First-principles data

## InZr₃N₅ (C2/m, No. 12)
DFT-r2SCAN results
unit cell volume: 484.6 Å³
number of formula units Z: 4

## CrWCl₆ (R3, No. 146)
r2SCAN+U results
cell volume V (hexagonal axes, Z = 3): 599.0 Å³
volume per atom: 24.96 Å³

## SrSnTe₃ (P6₃/mmc, No. 194)
PBE+D3(BJ) results
volume of the unit cell: 336.8 Å³
number of atoms in the cell: 10

## NaBaLaI₆ (P3, No. 143)
r2SCAN+rVV10 results
unit cell volume: 341.7 Å³
number of formula units Z: 1

## AgCrS₂ (R3m, No. 160)
DFT-PBE results
unit cell volume (hexagonal axes): 222.1 Å³
number of formula units Z: 3

## Sc₁₅VC₈ (P3m1, No. 156)
DFT-r2SCAN results
cell volume: 420.2 Å³
number of atoms in the cell: 24
volume per atom: 17.51 Å³

## MoS₃ (P6₃, No. 173)
DFT-PBEsol results
cell volume (8 atoms): 160.0 Å³

## InAlO3 (R-3c)
MACE-MPA-0+D3(BJ) (machine-learned potential) results
unit cell volume (hexagonal axes, 30 atoms): 301.1 Å³
volume per atom: 10.04 Å³

## TiV₂NbO₈ (P2/m, No. 10)
DFT-PBEsol results
cell volume V: 125.6 Å³
number of atoms in the cell: 12

## Ba₆TiV₅O₁₈ (P1, No. 1)
PBE+U results
volume of the conventional unit cell: 402.6 Å³
number of atoms in the cell: 30

## AgAu₃ (P3̄m1, No. 164)
SevenNet-0 (machine-learned potential) results
unit-cell volume (Z = 1): 72.47 Å³

## TiNb₂Al₉ (C2/m, No. 12)
PET-OMAD-S (machine-learned potential) results
conventional cell volume (Z = 2): 375.3 Å³